DFT results

r²SCAN+U run on CuP4O11 (space group P-1) finished: average QTAIM charge of Cu = 1.44 e, average QTAIM charge of P = 3.88 e, average QTAIM charge of O = -1.54 e
r²SCAN run on KBa2ReN4 (space group P21) finished: average QTAIM charge of K = 0.79 e, average QTAIM charge of Ba = 1.46 e, average QTAIM charge of Re = 2.17 e, average QTAIM charge of N = -1.47 e